Ge3(PO4)F3 [R3, No. 146] by r2SCAN => effective mass of electrons 1.10 m0
Nb2Mo8Mn [C2/m, No. 12] by r2SCAN => DOS at the Fermi level 0.66 per eV per atom
ordered In0.75Ga0.25 [Pm-3m, No. 221] by BEEF-vdW => min. optical phonon freq. at Γ (imag. as negative) 50.04 cm-1
PtNi3SiGe [P-6m2, No. 187] by PET-OMat-S (machine-learned potential) (remark: without LO-TO splitting) => ω_max(Γ) 296 cm-1
CoRh2Pt8 [C2/m, No. 12] by r2SCAN => electric field gradient (EFG) Vzz at cobalt nuclei -1.18 ×10²¹ V/m², magnitude of the Co quadrupole coupling constant 12.0 MHz, highest pure quadrupole resonance frequency of cobalt 2.54 MHz, electric field gradient (EFG) Vzz at rhodium nuclei -0.77 ×10²¹ V/m²
LiAuF2 [R-3m, No. 166] by HSE06 => calculated direct band gap 3.54 eV, calculated E_gap with SO coupling 2.07 eV, calculated lowest direct bandgap including spin-orbit interaction 3.19 eV
Mn6FeIr [P4/mmm] by r2SCAN => Fe magnetic moment 2.60 Bohr magnetons, Ir magnetic moment 0.20 Bohr magnetons
cubic ruthenium aluminide (111) on an orthorhombic copper antimony disulfide (001) substrate by r²SCAN+rVV10 => shortest interatomic distance across the interface 2.23 Å, interfacial dipole -0.04 eV
YScMg2 [P4/mmm, No. 123] by r2SCAN => TC 33 K, mean-field transition temperature TMF 40 K, Weiss temperature 40 K, spin-wave bandwidth 191 meV
Ca7Au3 [P6_3mc, No. 186] by r2SCAN => formation energy per atom -0.59 eV atom⁻¹
half-Heusler ThPtSn, absolute temperature 600 K by r2SCAN => cubic anharmonicity of the forces at classical thermal amplitudes as a percentage of the harmonic term 20, percentage contribution of four-phonon processes to the scattering of heat-carrying phonons 18, coherences' conductivity κC as a percentage of total lattice thermal conductivity 6
ZrRhSi2 [Pnma, No. 62] by r2SCAN => total magnetic moment per atom 0.00 μ_B/atom